Calculations on LuCdF5 in P21/c with PBE0 (remark: without LO-TO splitting) yield a highest optical phonon frequency at Γ of 486 1/cm. Calculations on PtCuAg2 in Pmm2 with r2SCAN meta-GGA yield an electronic density of states N(EF) with SO coupling of 0.31 per eV per atom. With GGA-PBEsol, we obtain for a Bi dopant on a Ge site in Pt2Ge in I4/mmm (1 of 8 replaced) an electronic DOS in a window of about ±0.4 eV centered on the Fermi energy of 0.289 states/eV per atom. Calculations on V4Si4O13 in P-1 with r2SCAN+U yield a mean atoms-in-molecules (AIM) basin volume for V of 9.7 Å^3, a mean atoms-in-molecules (AIM) basin volume for Si of 2.8 Å^3 and a mean atoms-in-molecules (AIM) basin volume for O of 14.4 Å^3. Calculations on NaScAs2O7 in C2 with r2SCAN meta-GGA yield a main component Vzz of the EFG tensor at Na of 1.84 ×10²¹ V/m², an EFG asymmetry parameter η at the Na site of 0.48, an unsigned quadrupole coupling constant (QCC) of Na of 4.62 MHz, a highest NQR transition frequency for Na of 2.40 MHz, a main component Vzz of the EFG tensor at Sc of -0.98 ×10²¹ V/m² and an EFG asymmetry parameter η at the Sc site of 0.56. Calculations on 193Ir Mössbauer spectroscopy of BaMgIrSi in P4/nmm with r2SCAN meta-GGA yield an Ir IS vs. Ir metal of 0.01 mm/s. With r2SCAN meta-GGA, we obtain for HfTiAl2 in P4/mmm a frequency of the lowest Γ-point optical mode (negative values denote imaginary frequencies) of 216.4 1/cm. Calculations on rhombohedral MoS2(0001)/cubic GaN(111)A with r2SCAN+rVV10 yield a work of separation (WoS) of 0.53 J m⁻², a minimum distance across the interface d_min of 1.61 Å and a dipole-induced potential shift at the interface of 0.15 eV. Calculations on t-ZrO2(001) deposited on ScN(100) with r2SCAN+rVV10 with HSE06 band edges yield a valence band lineup (ZrO2 measured from ScN) of -3.11 eV and a conduction band lineup (ZrO2 measured from ScN) of 1.66 eV. With r2SCAN+rVV10, we obtain for C13H12ClNO2 in P-1 an electron density-of-states effective mass of 6.3 m0, a 300 K effective density of conduction-band states NC of 4e+20 cm⁻³, an energy separation to the next conduction band of 0.00 eV, an effective mass (holes) of 29 m0, a hole DOS effective mass of 13 m0 and a valence-band effective DOS at room temperature of 1.2e+21 cm⁻³. With optB88-vdW, we obtain for LiPF6 in Fm-3m a V/N of 12.3 Å3/atom. Calculations on CuAs2Cl in R3m with HSE06 hybrid DFT yield a theoretical lowest direct bandgap of 1.77 eV and a theoretical E_gap with SO coupling of 0.99 eV. With r2SCAN meta-GGA, we obtain for TiCrGe in P4/nmm a density ρ of 6.26 g cm⁻³, a signed distance to the hull of all other phases (positive above) of -11 meV/atom, a cohesive energy Ec of 4.48 eV/atom and an electronic density of states at the Fermi level N(EF) of 0.47 per eV per atom. With r2SCAN meta-GGA, we obtain for Sc8As3PTe4 in R-3m an optical reflectivity R at 450 nm of 32 %, an optical reflectivity R at 550 nm of 33 %, an optical reflectivity R at 633 nm of 33 % and an optical reflectivity R at 650 nm of 33 %. With r2SCAN+rVV10, we obtain for TiMoTe3F in P3m1 a √⟨u²⟩ per Cartesian component for Ti at 298 K of 0.103 Å, a √⟨u²⟩ per Cartesian component for Mo at 298 K of 0.075 Å, a √⟨u²⟩ per Cartesian component for Te at 298 K of 0.087 Å and a √⟨u²⟩ per Cartesian component for F at 298 K of 0.171 Å. With GGA-PBEsol, we obtain for Au3Ag2Zn in Cmmm (-1% uniaxial strain along [100]) a V/N of 16.3 Å3/atom.